When Ca1 Mn2 P2 [No. 164] (double counting: following, kelvin: 600) is calculated with PBEsol+DMFT at 600 K, paramagnetic, the paramagnetic DFT+DMFT gap is 0.9 eV, the largest screened local moment along one axis from paramagnetic DMFT is 4.5 μ_B and the highest DMFT-calculated instantaneous local moment along the quantization axis is 4.55 μ_B.

We ran PBEsol+DMFT at 600 K, paramagnetic on Ca4 Mn1 O5 [No. 87] (double counting: following, kelvin: 600) and found that its paramagnetic DFT+DMFT gap is 4.4 eV, its largest screened local moment along one axis from paramagnetic DMFT is 4.9 μ_B and its highest DMFT-calculated instantaneous local moment along the quantization axis is 4.88 μ_B.

When La2 Ni1 O6 Sc1 [No. 14] (double counting: following, kelvin: 600) is calculated with PBEsol+DMFT at 600 K, paramagnetic, the paramagnetic DFT+DMFT gap is 0.4 eV, the largest screened local moment along one axis from paramagnetic DMFT is 1.0 μ_B and the highest DMFT-calculated instantaneous local moment along the quantization axis is 1.33 μ_B.

When B2 Mn1 O4 [No. 40] (double counting: following, kelvin: 600) is calculated with PBEsol+DMFT at 600 K, paramagnetic, the paramagnetic DFT+DMFT gap is 6.2 eV, the largest screened local moment along one axis from paramagnetic DMFT is 4.9 μ_B and the highest DMFT-calculated instantaneous local moment along the quantization axis is 4.89 μ_B.